{"compound": "monoclinic Ta₂W₄CN₅", "space_group": "Cm", "method": "rev-vdW-DF2", "unit cell volume (24 atoms) [Å³]": 251.1, "volume per atom [Å³]": 10.46}